Calculated properties

Mn$_2$Si$_3$Ge in Amm2 by HSE12s (remark: another spin order may be lower) => magnetic moment 4.43 μB per formula unit
MoSi$_2$P$_4$ in R3m by DFT-r2SCAN => magnetic moment 0.00 μB per formula unit
V$_{12}$CrSi$_3$ in Pmmm by DFT-r2SCAN => magnetic moment 0.97 μB per formula unit
Na$_3$Bi$_3$O$_8$ in Pm by r²SCAN+D3 => magnetic moment 0.00 μB per formula unit